Calculated properties

crystal, symmetry, case, theory, remark, result
monoclinic Tl3InNp2Se6 (thallium indium neptunium selenide), #12, -, r2SCAN+rVV10, -, magnitude of the Np spin magnetic moment with spin-orbit coupling 3.54 Bohr magnetons; total spin magnetic moment with spin-orbit coupling 7.75 μB per formula unit
tetragonal CsAuH3 (cesium gold hydride), #139, "point defect Ba_Cs, 1 in 6", r2SCAN meta-GGA, -, "lattice constant a 6.286 Å; c 8.915 Å; ⟨dNN⟩ (dopant site, 12-fold coordination) 3.057 Å; atomic volume change ΔΩ/Ω0 -5.808 %"
rhombohedral Ga4AlSb5 (gallium aluminum antimonide), #160, -, r2SCAN+rVV10, -, hole eff. mass (ab plane) 0.28 mₑ; hole effective mass along c 0.37 mₑ
K4NpTa3O12, Im-3m, -, r2SCAN meta-GGA, -, VB effective density of states at 300 K 2.4e+20 cm^-3; ΔE to next VB (same spin) 0.54 eV; magnitude of the VBM offset between spin channels 1.55 eV
kesterite Ag2ZnSnS4, -, "point defect Pb_Sn, 1 in 4", r2SCAN meta-GGA, -, substitution energy E_sub 1.04 eV
hexagonal intermetallic Ru7Ir, #187, -, PET-OMAD-S (machine-learned potential), -, Hill-averaged shear modulus GH 193.9 GPa; isotropic Young's modulus in the Voigt–Reuss–Hill (VRH) scheme 487.2 GPa; elastic constant C11 600.6 GPa; elastic constant C12 180.7 GPa; elastic constant C13 199.6 GPa; elastic constant C33 641.6 GPa
ZnSiAsP, I212121, -, r2SCAN meta-GGA, -, stiffness coefficient c44 70.5 GPa; stiffness coefficient c55 69.3 GPa; stiffness coefficient c66 67.7 GPa
monoclinic Cd2Ge2P3As, #5, -, HSE06 hybrid DFT, -, average distance from Ge to its 4 nearest neighbors 2.361 Å
Y2Sc2C, P-3m1, -, r2SCAN meta-GGA, -, density 3.92 g/cm^3
orthorhombic AlSbSe3, #36, -, r2SCAN+rVV10, without LO-TO splitting, highest-frequency Γ mode without LO–TO splitting 408 cm-1
NiAs-type PtBi(11-20) surface, -, -, r2SCAN meta-GGA, -, E_ads(H) from r2SCAN -0.31 eV; E_ads(S) from r2SCAN -0.56 eV; r²SCAN adsorption energy difference ΔE_H* − ΔE_S* 0.25 eV
monoclinic HgMn(SeO4)2, #12, -, r2SCAN with spin–orbit coupling, -, MCA constant 0.048 MJ/m³; magnetic anisotropy energy (MAE) 0.053 meV per magnetic atom